formula & space group & functional & result \\
\hline
LuAlC & P-3m1 & DFT (r2SCAN) & crystallographic density D$_{x}$ 7.10 g/cm³; decomposition energy (negative if stable) 225 meV per atom; cohesive energy of the solid 5.51 eV/atom \\
Bi2S11 & Pmn21 & DFT (r2SCAN) & crystallographic density D$_{x}$ 3.13 g/cm³; decomposition energy (negative if stable) 52 meV per atom; cohesive energy of the solid 2.96 eV/atom \\
Mo$_{4}$NiSiB$_{2}$ & I4/mcm & DFT-PBE & crystallographic density D$_{x}$ 8.46 g/cm³; decomposition energy (negative if stable) 68 meV per atom; cohesive energy of the solid 6.26 eV/atom; density of states at the Fermi level 0.71 per eV per atom \\
GdLu$_{3}$S$_{6}$ & P2$_{1}$/m & DFT (r2SCAN) & crystallographic density D$_{x}$ 6.54 g/cm³; decomposition energy (negative if stable) 3 meV per atom; cohesive energy of the solid 5.81 eV/atom \\